Simulation summary

formula; space group; theory; result
TbIrPb; P-62m; DFT-r2SCAN; unit-cell volume (Z = 3) 198.2 Å³
PdWS2Se2; Cm; rVV10; "unit-cell volume 251.7 Å³; number of atoms in the cell 12"
SiGe₄; R-3m; DFT-HSE06; "unit-cell volume (hexagonal axes) 668.1 Å³; number of atoms in the cell 30"
SrHg₂; P6/mmm; r2SCAN+rVV10; unit-cell volume (3 atoms) 83.25 Å³
B20 CoSi; P213; rSCAN; unit-cell volume (Z = 4) 84.41 Å³
Sr2SnS3F2; Pnma; rev-vdW-DF2; "unit-cell volume 666.6 Å³; number of formula units Z 4"
Ti₂CoNiSi₂; R3m; DFT-r2SCAN; unit-cell volume (hexagonal axes, Z = 3) 261.0 Å³
In₅Sn₃; P4/mmm; DFT-r2SCAN; unit-cell volume (Z = 1) 214.2 Å³
LaBiFe₂O₆; R32; DFT-HSE06; unit-cell volume (hexagonal axes, Z = 3) 361.8 Å³
TiMoB₈; Pmmm; DFT-r2SCAN; "unit-cell volume 85.00 Å³; number of atoms in the cell 10"
Al₅Sb₂As₃; Cm; DFT-PBEsol; "unit-cell volume 506.2 Å³; number of formula units Z 2"
HfCr₆Ga₆; Immm; DFT-PBE; unit-cell volume (Z = 2) 371.8 Å³